First-principles data

IrCu<sub>3</sub> (space group Pm-3m) by r²SCAN -> magnetization M 0.00 μB per atom
Mg<sub>2</sub>FeO<sub>4</sub> (space group Cmmm) by r²SCAN+U -> phonon free energy F<sub>ph</sub>(50 K) 79 meV per atom, phonon free energy F<sub>ph</sub>(100 K) 78 meV per atom, phonon free energy F<sub>ph</sub>(200 K) 74 meV per atom, phonon free energy F<sub>ph</sub>(298 K) 63 meV per atom, phonon free energy F<sub>ph</sub>(600 K) -3 meV per atom, phonon free energy F<sub>ph</sub>(1000 K) -144 meV per atom
C<sub>18</sub>H<sub>26</sub>N<sub>6</sub>O<sub>10</sub> (space group P-1) by r²SCAN+rVV10 -> electron effective mass 3.50 m_0
CsCrP2O7 (space group P21/c), at 600 K by r²SCAN+U -> single-grain lattice thermal conductivity κ<sub>l</sub> (a axis, 100 nm grain) 1.1 W/(m·K), grain-interior phonon thermal conductivity parallel to b at 100 nm grain size 0.99 W/(m·K), lattice contribution to the thermal conductivity along c within one grain of size 100 nm 1.3 W/(m·K)
Ba<sub>3</sub>(AsO<sub>4</sub>)<sub>2</sub> (space group R-3m), oxygen vacancy (VO), 18h position, fractional coordinates 0.16, 0.84, 0.57, optimal growth conditions for forming this defect by r²SCAN with HSE06 band edges (remark: further charges may be stable) -> defect formation energy with E<sub>F</sub> halfway between the VBM and CBM 0.29 eV
CaCoRu2B2 (space group Cmmm) by r²SCAN -> volume 12.6 Å³ per atom
Am<sub>2</sub>ClF<sub>6</sub> (space group C2/m) by r²SCAN -> volume 15.2 Å³ per atom
hexagonal BaZrSe3 (space group P63/mmc) by r²SCAN + SOC (remark: The undoped crystal's own electrons and holes change the coefficient by 10 μV/K or more up to 10¹⁹ per cm³ at 300 K, up to 10²⁰ at 600 K and up to 10²⁰ at 900 K, and the second set's often at heavier doping and lower temperature too. Those values hang on the gap, and on giving electrons and holes the same relaxation time. r2SCAN can close a real gap. HSE06 gives these bands a gap of 0.02 eV) -> intrinsic Seebeck coefficient at 300 K with DOS scattering -1 uV/K, intrinsic Seebeck coefficient at 600 K with DOS scattering -41 uV/K, intrinsic Seebeck coefficient at 900 K with DOS scattering -59 uV/K
GeHfO3 (space group R3m), Al substituting for Ge, 1 in 7 by r²SCAN -> lattice parameter along the a axis 5.777 Å, unit-cell parameter c 7.298 Å, ⟨d⟩ from the doped site to its 3 NNs 1.838 Å, change in cell volume per atom -0.044 %
YAgSi (space group P-62m) by r²SCAN -> magnetization M 0.00 μB per atom
AlCrO<sub>2</sub>Cl<sub>2</sub> (space group Pmm2) by HSE -> theoretical bandgap energy 3.96 eV
In2PSb (space group Pmn21) by r²SCAN -> wavenumber of the lowest-lying optical phonon at the Brillouin zone centre (negative if imaginary) 29.81 cm^-1, Tr(κ<sub>L</sub>)/3 at 300 K 11.44 W/(m·K), κ<sub>l</sub>,avg (300 K, no isotope scattering) 11.48 W/(m·K)
Ba<sub>2</sub>Au<sub>2</sub>Al<sub>6</sub>Si<sub>3</sub> (space group I4mm) by r²SCAN -> elastic constant C<sub>11</sub> 122 GPa, elastic constant C<sub>12</sub> 47.1 GPa, elastic constant C<sub>13</sub> 63.5 GPa, elastic constant C<sub>33</sub> 12.7 GPa, elastic constant C<sub>44</sub> 61.8 GPa, elastic constant C<sub>66</sub> 44.6 GPa
ZnO (space group F-43m), electrons by r²SCAN + SOC -> thermopower S with 1e+18 carriers/cm³ at 900 K -427 uV/K, thermopower S with 1e+19 carriers/cm³ at 900 K -238 uV/K, thermopower S with 1e+20 carriers/cm³ at 900 K -91 uV/K
ZrNi<sub>2</sub>Zn<sub>20</sub> (space group Fd-3m) by r²SCAN -> elastic constant C<sub>11</sub> 174 GPa, elastic constant C<sub>12</sub> 82.1 GPa, elastic constant C<sub>44</sub> 66.1 GPa
Ga<sub>8</sub>As<sub>7</sub>N (space group F-43m) by r²SCAN -> real part of the dielectric function at 633 nm 12, imaginary part of the dielectric function at 633 nm 2.9
C<sub>8</sub>H<sub>16</sub>BaN<sub>4</sub>O<sub>9</sub>S<sub>2</sub> (space group P-1) by r²SCAN+rVV10 -> barium 5p occupation number per atom 6.0, DOS-weighted average of E − E<sub>VBM</sub> over occupied Ba 5p states -11.40 eV, carbon 2p occupation number per atom 2.3, DOS-weighted average of E − E<sub>VBM</sub> over occupied C 2p states -6.16 eV, oxygen 2p occupation number per atom 4.9, DOS-weighted average of E − E<sub>VBM</sub> over occupied O 2p states -4.52 eV
CoFe(PO<sub>4</sub>)<sub>2</sub> (space group P1) by r²SCAN+U shifted to the HSE06 gap -> refractive index at 589 nm in a direction 28° from the b axis 1.89, 589 nm refractive index for polarization 60° off the c-axis 2.17, index of refraction at 25° to the a-axis for a wavelength of 589 nm 2.40
K<sub>4</sub>BaF<sub>6</sub> (space group R-3c) by r²SCAN -> average Bader charge of K 0.89 e, average Bader charge of Ba 1.64 e, average Bader charge of F -0.87 e
SrMg<sub>5</sub> (space group F-43m) by PET-OMAD-S (machine-learned potential) -> wavenumber of the lowest-lying optical phonon at the Brillouin zone centre (negative if imaginary) 101.9 cm^-1
Hg<sub>3</sub>(BH<sub>4</sub>)<sub>2</sub>Te<sub>2</sub> (space group I2<sub>1</sub>3) by HSE06 with spin-orbit coupling -> theoretical bandgap energy 3.17 eV
β-Ga<sub>2</sub>O<sub>3</sub> (space group C2/m), carbon at the oxygen position (CO) by HSE (remark: shallow levels aren't counted) -> most negative stable charge state -2 e
double perovskite La<sub>2</sub>ZnTiO<sub>6</sub>, zinc vacancy (VZn) by HSE -> transition level ε(-2/+2) measured from the VBM 0.81 eV, transition level ε(-2/+2) measured down from the CBM 3.88 eV
ordered GaP<sub>0.875</sub>As<sub>0.125</sub> (space group R3m) by GGA-PBEsol (remark: without LO-TO splitting) -> top zone-centre optical mode 384 cm^-1
NaPdPS<sub>4</sub> (space group I4/mcm) by r²SCAN -> static ε<sub>r</sub> 8.1
CaAu<sub>2</sub>In (space group Fm-3m) by r²SCAN -> ω<sub>p</sub> 6.97 eV, root-mean-square Fermi velocity 10.6 ×10⁵ m/s, ρλ 11.1 ×10⁻¹⁶ Ω m²
BaVO<sub>3</sub> (space group P1) by r²SCAN+U -> electron effective mass along the a axis 4.4 m_0, effective mass of electrons at an angle of 23° to the crystallographic c axis 21 m_0, conduction-band effective mass 23° off the ac-plane normal 29 m_0
Ti<sub>3</sub>MoGa<sub>4</sub> (space group Pmn2<sub>1</sub>) by r²SCAN -> principal component of the electric field gradient at the molybdenum site -4.73 ×10²¹ V/m², EFG asymmetry parameter η at the Mo site 0.28, absolute value of eQV_zz/h at the molybdenum nucleus 2.52 MHz, highest Mo NQR frequency 0.744 MHz
BaPd<sub>2</sub>Ga (space group R-3m), under biaxial strain of -1% in the (0001) plane by r²SCAN (remark: doubtful) -> unit-cell parameter c 16.91 Å, minimum distance from Ba to its nearest neighbors 3.344 Å
Sr<sub>3</sub>GeO<sub>5</sub> (space group P4/ncc) by r²SCAN -> principal component of the electric field gradient at the germanium site -3.02 ×10²¹ V/m², EFG asymmetry parameter η at the Ge site 0.00, absolute value of eQV_zz/h at the germanium nucleus 14.3 MHz, highest Ge NQR frequency 2.38 MHz
MgHgTe2 (space group P3m1) by WC -> volume 34.0 Å³ per atom
Pt<sub>3</sub>InB (space group R-3m) by r²SCAN (remark: metallic, and in good metals electrons carry most of the heat) -> bulk modulus divided by modulus of rigidity 3.23, speed of longitudinal sound waves 3.68 km s⁻¹, transverse speed of sound 1.72 km s⁻¹, average sound speed v<sub>avg</sub> 1.94 km s⁻¹, θ<sub>D</sub> 229 K, κ<sub>ph</sub>,min 0.62 W/(m·K)